Q: What does PBEsol give for Al1 Ga2 Ti1 (space group I4/mmm)?
A: The phonon-limited resistivity at 300 K is 11.7 μΩ cm.

Task: estimate the r2SCAN+D3(BJ) result for C2H6Zn (space group P2_1/c).
Answer: theoretical smallest direct gap 4.918 eV

Q: What does HSE06 give for O29 Rb16 W7 (space group P1)?
A: The theoretical least direct gap is 2.66 eV.

Task: estimate the r²SCAN result for Ir2 Mo1 Rh1 (space group Ama2).
Answer: electrons per atom (filled shells, Mo 4d) 5.1, band centre from the Fermi level (filled shells, Mo 4d) -3.65 eV, electrons per atom (filled shells, Rh 4d) 8.2, band centre from the Fermi level (filled shells, Rh 4d) -3.55 eV, electrons per atom (filled shells, Ir 5d) 7.8 and band centre from the Fermi level (filled shells, Ir 5d) -4.02 eV

Q: What does r²SCAN give for Cu2 La3 Ni7 (space group R-3m)?
A: The permittivity at 633 nm (ε1) is -2.6 and the permittivity at 633 nm (ε2) is 24.

Q: What does optB88-vdW give for Al1 Ga1 Hf2 Rh2 (space group P-6m2) (keeping the Ti2Rh2GaAl lattice)?
A: The density of states within about 0.2 eV of the Fermi level is 0.480 states/eV per atom.

When ZnMn2O4 (spinel, I41/amd) is measured, the band gap is 1.7 eV (p-type).
Task: estimate the HSE06 result for ZnMn2O4 (space group Cm).
Answer: theoretical band gap 2.00 eV

Task: estimate the r²SCAN result for Al3 Fe1 O8 Sr2 (space group P2_1).
Answer: shear modulus 43 GPa and Young's modulus 108 GPa

Task: estimate the PBEsol result for Ga substituting for Sn in Mg8SiSn3 (space group Pm-3m) (1 in 6).
Answer: substitution energy 0.43 eV

Task: estimate the r²SCAN result for Al1 Ca1 Cu1 Pd1 (space group R3m).
Answer: quadrupole coupling size (Pd) 143 MHz, highest NQR line (Pd) 42.9 MHz, field gradient Vzz (Cu) 6.32 ×10²¹ V/m², field gradient's asymmetry (Cu) 0.00, quadrupole coupling size (Cu) 33.6 MHz and highest NQR line (Cu) 16.8 MHz

Q: What does r2SCAN+rVV10 give for Al1 Au1 Se2 (space group C2)?
A: The mean electron mass is 0.38 m_e.

Task: estimate the r²SCAN result for Al2 As1 In2 Sb3 (space group R3m) (remark: without LO-TO splitting).
Answer: top optical phonon 351 cm-1